{"compound": "orthorhombic Ba₂Au₂Zn", "space_group": "Immm", "method": "r²SCAN", "net moment per formula unit [μB]": 0.00}